Simulation summary

Within DFT (r2SCAN), the tetragonal MnCo3Ga4 (100) surface (P4/mmm) (top layer half a layer of Ga, then MnCo3) is found to have a surface energy σ of 2.0 J m⁻².
A neutral Te vacancy (V_Te) in orthorhombic Sc5As4Te (Immm) (under tellurium-rich conditions) was studied in DFT (r2SCAN), where its formation energy of the unrelaxed defect equals 3.36 eV and its variation of the total magnetic moment equals 0.0 Bohr magnetons.
monoclinic Sr6As3N (P21/c) was studied in r2SCAN+rVV10 shifted to the HSE06 gap, where its n at 589 nm along the indicatrix axis 27° from the crystallographic c axis equals 3.15, its real part of the refractive index at 589 nm with the electric field 62° off the a axis equals 3.43 and its nb(589 nm) equals 3.57.
triclinic K2SnS3 (P-1) was studied in r2SCAN+rVV10, where its average volume per atom equals 29 Å3/atom.
Li2WF6 (P42/mnm) was studied in r2SCAN+U shifted to the HSE06 gap, where its ordinary refractive index at 589 nm equals 1.58 and its refractive index nc at 589 nm equals 1.61.
orthorhombic Pb3MnBr8 (C222) was studied in r2SCAN+U+rVV10, where its θCW equals -1.1 K.
EuSc(BO3)2 (R-3) was studied in DFT (r2SCAN), where its average volume per atom equals 11 Å3/atom.
Within DFT (r2SCAN), monoclinic Ca2InGe (P21/m) is found to have a modulus of rigidity of 29.4 GPa, a Young's modulus of 71.8 GPa, a ν of 0.22, a mass per unit volume of 3.98 g/cm^3, a bulk modulus (K) of 42.3 GPa and a universal anisotropy index A^U of 0.44.
A neutral Cs vacancy (V_Cs) in rhombohedral CsBiSTe (R3m) (28-atom supercell, elemental reference states) was studied in r2SCAN+D3(BJ), where its E_f equals 3.3 eV.
tetragonal KCoO2 (P4/nmm) was studied in hybrid DFT (HSE06) (remark: not the ground state), where its ΔHf equals -1.5 eV atom⁻¹.
a tetragonal Cr5B3 (101)/tetragonal AlGaAs2 (001) [zincblende (100)] junction, coincidence cell 4 was studied in r2SCAN+rVV10 (remark: this method failed a lab check: work of separation), where its work of separation equals 2.93 J m⁻².
orthorhombic CuInGa2 (Cmcm) was studied in DFT (r2SCAN), where its interband part of Im ε(ω) at a photon energy of 3 eV equals 8.6 and its interband part of Im ε(ω) at a photon energy of 5 eV equals 3.5.
In4AlGaN6 (Pm) was studied in hybrid DFT (HSE06), where its theoretical minimum direct band gap equals 1.255 eV.
RhGa2Al (Cmcm) was studied in DFT (r2SCAN), where its L* (CIELAB colour) equals 77, its colour parameter a* equals -2, its CIE 1976 b* coordinate equals 2 and its chroma C* equals 3.
Au6InGa (P4/mmm) was studied in DFT (r2SCAN), where its ε1 at 633 nm equals -15 and its imaginary part of the relative permittivity at 633 nm equals 12.
Within r2SCAN+U, trigonal K3CdNp2O9 (P3m1) is found to have a hull distance of 60 meV/atom and a mass per unit volume of 6.13 g/cm^3.
triclinic C13H18N2O4S (P-1) was studied in hybrid DFT (HSE06), where its theoretical smallest direct band-gap energy Eg,dir equals 4.85 eV and its theoretical band gap with SOC equals 4.83 eV.
Within r2SCAN+SOC, hole carriers in orthorhombic Cs2BeF4 (Pnma) (remark: The holes are so heavy that they may hop rather than move in bands, which the calculation assumes) is found to have a thermopower at 300 K for a doping level of 1e+18 cm⁻³ of 778 μV K⁻¹, a thermopower at 300 K for a doping level of 1e+19 cm⁻³ of 579 μV K⁻¹, a thermopower at 300 K for a doping level of 1e+20 cm⁻³ of 381 μV K⁻¹ and a thermopower at 300 K for a doping level of 1e+21 cm⁻³ of 185 μV K⁻¹.
Within r2SCAN+rVV10, Pa2CF (R-3m) is found to have a ΔHf of -1.4 eV atom⁻¹.
VNi3P3 (Cmcm) was studied in r2SCAN+rVV10, where its total magnetic moment per atom equals 0.0 μ_B/atom.
the L21 Ni2NbGa (211) surface (NM calculation) was studied in DFT (PBEsol), where its surface energy σ equals 2.2 J m⁻².
Within r2SCAN+rVV10, orthorhombic La6GeSe4 (Cmcm) is found to have a first-neighbor distance r(La–Se) of 2.96 Å and a first-neighbor distance r(La–Ge) of 3.05 Å.
Conduction electrons in orthorhombic ScTaCo2Sb2 (Pmn21) was studied in HSE06+SOC, where its thermopower at 600 K for a doping level of 1e+18 cm⁻³ equals -704 μV K⁻¹, its thermopower at 600 K for a doping level of 1e+19 cm⁻³ equals -506 μV K⁻¹, its thermopower at 600 K for a doping level of 1e+20 cm⁻³ equals -312 μV K⁻¹ and its thermopower at 600 K for a doping level of 1e+21 cm⁻³ equals -136 μV K⁻¹.
Within DFT (r2SCAN), tetragonal Y2ZrAs3 (I4/mmm) is found to have an occupied As 4p band center relative to the Fermi level of -3.22 eV.